Computed values

Crystal; Symmetry; Functional; Remark; Result
Li(110) on LiF(001) (rock salt structure); -; r2SCAN+rVV10; this method failed a lab check: a work of adhesion's change between two substrates; "interface separation energy 0.22 J/m^2; min(W_sep, 2γ_metal) 0.22 J/m^2; contact angle θ 126 °"
Hg3Sn; Pm-3m; r2SCAN+rVV10; -; formation enthalpy 0.1 eV/atom